Computed values

| Compound | Space group | Theory | Cell volume (14 atoms) [Å³] |
|---|---|---|---|
| In2SrI4 | C2/m, monoclinic | rVV10 | 592.7 |